DFT results

According to r2SCAN, Y2C electride has a unit cell volume (hexagonal axes, Z = 3) of 208.4 Å³ and a volume per atom of 23.16 Å³.
According to r2SCAN, ZrV3 in Fm-3m has a unit cell volume of 246.7 Å³ and a number of formula units Z of 4.
At the PET-MAD-S 1.6 (machine-learned potential) level, Nb3Ga2 in P4/mbm shows a unit cell volume (Z = 2) of 167.5 Å³.
According to PET-MAD-S 1.6+D3(BJ) (machine-learned potential), GeSSe in P3m1 has a unit cell volume of 63.59 Å³ and a number of formula units Z of 1.
According to r²SCAN+U, Bi3Cu2Sb3O14 in C2/m has a unit cell volume (44 atoms) of 559.2 Å³ and a volume per atom of 12.71 Å³.
At the HSE06 level, MgTe in F-43m, No. 216 shows a unit cell volume of 269.4 Å³ and a number of formula units Z of 4.
At the r2SCAN level, Zr3Pt4 in R-3 shows a unit cell volume (hexagonal axes, 42 atoms) of 763.1 Å³ and a volume per atom of 18.17 Å³.
According to PBE, Al2MgSe4 in Fd-3m, No. 227 has a unit cell volume of 1276 Å³ and a number of atoms in the cell of 56.
According to LAK, hexagonal Pd2Ge in P-62m, No. 189 has a unit cell volume (Z = 3) of 144.0 Å³.
According to PBE, NiGe2 in P-3m1 has a unit cell volume of 46.70 Å³ and a number of atoms in the cell of 3.
At the r2SCAN level, CuHgSe2 in I-42d shows a unit cell volume of 388.3 Å³, a number of atoms in the cell of 16 and a volume per atom of 24.27 Å³.
According to r2SCAN, Cs2Ga2O7B2 in P21/c, No. 14 has a unit cell volume (52 atoms) of 847.6 Å³.